Formula; Space group; Method; Remark; Result; experimental value
Mg14CrAl; P-6m2; DFT (r2SCAN); -; "energy above the hull (EAH) 69 meV atom⁻¹; atomisation energy per atom 1.90 eV per atom; Fermi-level density of states 0.38 per eV per atom; unenhanced Sommerfeld coefficient γ 14.4 mJ/(mol K²); crystal density 2.02 g cm⁻³"; -
La₃Pt₄Si₂; C2/m; DFT (r2SCAN); -; "energy above the hull (EAH) 23 meV atom⁻¹; atomisation energy per atom 6.10 eV per atom; Fermi-level density of states 0.53 per eV per atom; unenhanced Sommerfeld coefficient γ 11.16 mJ/(mol K²); crystal density 10.29 g cm⁻³; heat of formation with spin-orbit effects included -1.204 eV per atom"; -
Ir₂Cu₂Zn₃; P1̄; DFT (r2SCAN); -; "energy above the hull (EAH) 89 meV atom⁻¹; atomisation energy per atom 3.89 eV per atom; Fermi-level density of states 0.45 per eV per atom; unenhanced Sommerfeld coefficient γ 7.35 mJ/(mol K²); crystal density 12.7 g cm⁻³; heat of formation with spin-orbit effects included -0.109 eV per atom"; -
LiNdGe; P6̄2m; DFT (r2SCAN); -; "energy above the hull (EAH) 0.0 meV atom⁻¹; Fermi-level density of states 0.03 per eV per atom; unenhanced Sommerfeld coefficient γ 0.18 mJ/(mol K²); crystal density 5.53 g cm⁻³"; -
NiCo₅Se₈; F4̄3m; DFT (r2SCAN); -; "energy above the hull (EAH) 8 meV atom⁻¹; atomisation energy per atom 3.81 eV per atom; Fermi-level density of states 0.31 per eV per atom; unenhanced Sommerfeld coefficient γ 10.4 mJ/(mol K²); crystal density 6.74 g cm⁻³"; -
Li4Cd; C2/m; DFT (r2SCAN); -; "energy above the hull (EAH) 0.0 meV atom⁻¹; atomisation energy per atom 1.62 eV per atom; Fermi-level density of states 0.39 per eV per atom; unenhanced Sommerfeld coefficient γ 4.65 mJ/(mol K²); crystal density 2.49 g cm⁻³"; -
ScSi; Pnma; DFT (r2SCAN); -; "energy above the hull (EAH) 6 meV atom⁻¹; atomisation energy per atom 5.21 eV per atom; Fermi-level density of states 0.45 per eV per atom; unenhanced Sommerfeld coefficient γ 2.12 mJ/(mol K²); crystal density 3.36 g cm⁻³"; ScSi (CrB type, Cmcm): density = 3.36 g/cm³
ScRhCuAl; F4̄3m; DFT (r2SCAN); -; "energy above the hull (EAH) 83 meV atom⁻¹; atomisation energy per atom 4.95 eV per atom; Fermi-level density of states 0.52 per eV per atom; unenhanced Sommerfeld coefficient γ 4.92 mJ/(mol K²); crystal density 6.66 g cm⁻³"; -
YGa₅Al; P4/mmm; DFT (r2SCAN); -; "energy above the hull (EAH) 93 meV atom⁻¹; atomisation energy per atom 3.38 eV per atom; Fermi-level density of states 0.35 per eV per atom; unenhanced Sommerfeld coefficient γ 5.81 mJ/(mol K²); crystal density 5.69 g cm⁻³"; -
Sr2Pt4BiAs3; P-4m2; DFT (r2SCAN); -; "energy above the hull (EAH) 130 meV atom⁻¹; atomisation energy per atom 4.45 eV per atom; Fermi-level density of states 0.47 per eV per atom; unenhanced Sommerfeld coefficient γ 11.0 mJ/(mol K²); crystal density 10.8 g cm⁻³; heat of formation with spin-orbit effects included -0.695 eV per atom"; -
Pr₂Zn₅Sn; Cmcm; DFT (r2SCAN); 4f levels left out; "energy above the hull (EAH) 0.0 meV atom⁻¹; Fermi-level density of states 0.41 per eV per atom; unenhanced Sommerfeld coefficient γ 7.84 mJ/(mol K²); crystal density 7.22 g cm⁻³; heat of formation with spin-orbit effects included -0.509 eV per atom"; -
Y₂Ir₅B₄; Fmmm; DFT (r2SCAN); -; "energy above the hull (EAH) 0.0 meV atom⁻¹; atomisation energy per atom 7.06 eV per atom; Fermi-level density of states 0.28 per eV per atom; unenhanced Sommerfeld coefficient γ 7.4 mJ/(mol K²); crystal density 12.97 g cm⁻³; heat of formation with spin-orbit effects included -0.810 eV per atom"; -
WNi₉Ge₂; P4/mmm; DFT (r2SCAN); -; "energy above the hull (EAH) 37 meV atom⁻¹; atomisation energy per atom 4.95 eV per atom; Fermi-level density of states 0.80 per eV per atom; unenhanced Sommerfeld coefficient γ 22.7 mJ/(mol K²); crystal density 10.54 g cm⁻³; heat of formation with spin-orbit effects included -0.148 eV per atom"; -
filled skutterudite SrRu₄P₁₂; -; DFT (r2SCAN); -; "energy above the hull (EAH) 15 meV atom⁻¹; atomisation energy per atom 4.66 eV per atom; Fermi-level density of states 0.21 per eV per atom; unenhanced Sommerfeld coefficient γ 8.3 mJ/(mol K²); crystal density 5.42 g cm⁻³"; -
Ag₅Te₄; P1̄; DFT (r2SCAN); -; "energy above the hull (EAH) 104 meV atom⁻¹; atomisation energy per atom 2.58 eV per atom; Fermi-level density of states 0.30 per eV per atom; unenhanced Sommerfeld coefficient γ 6.39 mJ/(mol K²); crystal density 7.88 g cm⁻³; heat of formation with spin-orbit effects included 0.024 eV per atom"; -
ScCo₃Si₇; R3̄c; DFT (r2SCAN); -; "energy above the hull (EAH) 35 meV atom⁻¹; atomisation energy per atom 5.08 eV per atom; Fermi-level density of states 0.16 per eV per atom; unenhanced Sommerfeld coefficient γ 4.1 mJ/(mol K²); crystal density 4.97 g cm⁻³"; -